Calculated properties

monoclinic LiYO2 [P21/c] by DFT (PBE) -> unit cell volume (16 atoms) 210.8 Å³
InGaO3 [R3c, rhombohedral] by DFT (PBEsol) -> unit cell volume (hexagonal axes, 30 atoms) 331.8 Å³